[r2SCAN] Pd3Cu12Au (P4/mmm): ratio of absorption cross-section to particle volume for a small sphere suspended in water at wavelengths of 400 to 700 nm = 21 μm²/μm³, ratio of absorption cross-section to particle volume for a small sphere suspended in water at wavelengths of 700 to 1350 nm = 3.9 μm²/μm³
[HSE06] (101) K2HgCl4·H2O surface (Pbam), outermost layer K, subsurface KH, from the bulk band edges: surface EA = 2.98 eV
[HSE06] Cs2GeCl5Br (I4mm): computed minimum vertical band gap = 3.237 eV
[r2SCAN] La3AlTiS7 (P63): hull distance = 0.0 meV/atom, cohesive energy (E_coh) = 5.53 eV per atom, mass density = 4.27 g cm⁻³
[rev-vdW-DF2] La2GaAl2Ge (P-6m2) (remark: without LO-TO splitting): highest-frequency Γ mode without LO–TO splitting = 336 cm⁻¹
[r2SCAN+rVV10] hexagonal MnAs(10-10) grown on cubic SrTiO3(110), coincidence cell 4: shortest interatomic distance across the interface = 1.88 Å, interfacial dipole energy = 0.977 eV
[sX-LDA] Ga2Al2TeSe5 (P1): computed bandgap energy = 1.50 eV
[r2SCAN] Y3Zn2Al2Si4 (P63/mmc): mass density = 4.33 g cm⁻³, formation energy with respect to competing phases = 0 meV/atom, cohesive energy (E_coh) = 4.34 eV per atom, density of states at the Fermi level = 0.31 per eV per atom
[LDA] Ti2NiPtGe2 (P-4m2): Voigt–Reuss–Hill shear modulus = 77.61 GPa, E_Hill = 202.6 GPa, energy of mixing ΔE_mix (reference states: TiPtGe and TiNiGe, both in space group F-43m) = 21.86 meV/atom, Hill-averaged Poisson ratio = 0.305, aggregate compressional wave velocity VP = 5.631 km s⁻¹, transverse wave speed cT in a polycrystalline solid = 2.980 km s⁻¹
[r2SCAN+SOC] Mg3Rh3In (R-3m): E_form = -0.52 eV per atom
[r2SCAN] Ti4Co6Rh2In3Ge (R-3m): elastic shear modulus = 68 GPa, elastic modulus (E) = 178 GPa
[LDA+U] InCrBF6 (P1), ++− spin pattern: magnetization M = 0.15 μ_B/atom
[HSE06] Mg3MnO4 (Pmmm), (010) plane strained biaxially by +1.6%: maximum site-projected spin moment = 4.333 μB
[r2SCAN] IrO2/InAlAs2(001): interfacial energy per unit area (γ_int) = -3.75 J m-2
[r2SCAN+rVV10] Y6CoBi2 (Imm2): Y–Co nearest-neighbor distance = 2.76 Å, Y–Bi nearest-neighbor distance = 3.25 Å
[r2SCAN+rVV10 for the defects, against the other code's G0W0 band edges] barium triselenide (P-421m): p-type doping limit above the G0W0 VBM = 0.14 eV, n-type pinning energy below the G0W0 conduction band minimum = 0.09 eV